First-principles data

Compound & Symmetry & Method & Result \\
\hline
monoclinic KGeClF$_2$ & No. 11 & DFT (r2SCAN) & unit cell volume 222.4 Å³; number of atoms in the cell 10 \\
monoclinic Ca$_2$Fe$_7$O$_{11}$ & No. 12 & r2SCAN+U & unit cell volume 426.8 Å³; number of formula units Z 2 \\
monoclinic Si$_2$P$_4$O$_3$F$_2$ & No. 5 & DFT (r2SCAN) & unit cell volume (Z = 4) 861.5 Å³ \\
Zn5S3Te2 & C2 & Stillinger-Weber (force field) & unit cell volume 466.9 Å³; number of formula units Z 2; volume per atom 23.35 Å³ \\
Mn5Si3-type Zr$_5$Si$_3$ & - & PBE+D3 & unit cell volume 298.7 Å³; number of formula units Z 2 \\
trigonal Nb$_2$SnO$_6$ & No. 164 & SevenNet-0 (machine-learned potential) & unit cell volume 107.2 Å³; number of atoms in the cell 9; volume per atom 11.91 Å³ \\
cubic RuTeSe & No. 198 & DFT-PBE & unit cell volume (12 atoms) 242.4 Å³ \\
tetragonal CoNi$_5$Ir & No. 107 & PET-OMat-S (machine-learned potential) & unit cell volume 160.5 Å³; number of formula units Z 2 \\
tetragonal Ni$_4$InSn$_6$ & No. 121 & DFT (r2SCAN) & unit cell volume (22 atoms) 429.2 Å³ \\
monoclinic TiVO$_4$ & No. 14 & SevenNet-0 (machine-learned potential) & unit cell volume 126.9 Å³; number of formula units Z 2 \\
fluorite-type PtSn$_2$ & No. 225 & DFT-PBE & unit cell volume (Z = 4) 281.5 Å³; volume per atom 23.46 Å³ \\
Li7TlCo8C32O32 & R3m & DFT (r2SCAN) & unit cell volume (hexagonal axes, 240 atoms) 4154 Å³; volume per atom 17.31 Å³ \\